First-principles data

Sr4N2IBr (R-3m); r2SCAN+rVV10; energy above the ground-state hull: 2 meV/atom; energy of cohesion: 3.99 eV/atom; ρ: 4.79 g/cm3; ΔEf with SOC: -1.451 eV/atom
bismuth zinc titanate (P4mm); r2SCAN+rVV10; energy above the ground-state hull: 69 meV/atom; energy of cohesion: 4.86 eV/atom; ρ: 7.82 g/cm3; ΔEf with SOC: -1.895 eV/atom
KAuUSe3 (Cmcm); r2SCAN+rVV10; energy above the ground-state hull: 0.0 meV/atom; energy of cohesion: 4.37 eV/atom; ρ: 7.35 g/cm3; ΔEf with SOC: -1.219 eV/atom
(HCl)2(SeCl4) (C2/c); r2SCAN+rVV10; energy above the ground-state hull: 25 meV/atom; energy of cohesion: 2.24 eV/atom; ρ: 2.36 g/cm3